{"formula": "BiTeI", "sg": "P3m1", "case": "gap: HSE06, wavelength: 589, thickness: 500", "xc": "PBE with spin-orbit coupling, by independent particles and with the shift to HSE06's gap, at long wavelengths", "static refractive index (independent-particle approximation with spin-orbit coupling)": 4.01, "Δn(ω→0) (IPA+SOC)": 0.733}
{"formula": "Sb2Se3", "sg": "Pnma", "xc": "PBE+D3(BJ)", "remark": "doubtful", "static dielectric constant": 85, "experiment": "static permittivity = 110 (at 10 GHz, approximate)"}